Calculated properties

| compound | symmetry | theory | unit-cell volume (Z = 1) [Å³] |
|---|---|---|---|
| hexagonal B₂NP | No. 187 | rev-vdW-DF2 | 48.73 |